Calculated properties

When the Pb_Bi defect in Bi2Ge3O9 (P63/m) is calculated with the study of a defect (r²SCAN, along one configuration coordinate), the width of the defect's emission band at half its height, at 300 K is 0.55 eV and the defect's Huang-Rhys factor is 13.0.

We ran rVV10 on CuSi2 (P4/mmm) and found that its lowest optical phonon at the zone centre (negative if imaginary) is 46.96 cm⁻¹.